Compound; Symmetry; Theory; Result
BiPbSbTe4; I-4m2; GFN1-xTB (tight binding); unit cell volume (Z = 2) 435.0 Å³
Rb4Ca3Cl10; I4/mmm; r2SCAN+rVV10; volume of the conventional unit cell (34 atoms) 1059 Å³
TaZrCo4Si4; Cmmm; HSE06 hybrid DFT; unit-cell volume (20 atoms) 253.8 Å³
Rh2TiGe; I4/mmm; HSE06 hybrid DFT; "unit cell volume (8 atoms) 111.3 Å³; volume per atom 13.91 Å³"